Simulation summary

Tl3LaNp2Se6 in C2/m was studied in r2SCAN+rVV10, where its formation energy equals -1.46 eV/atom.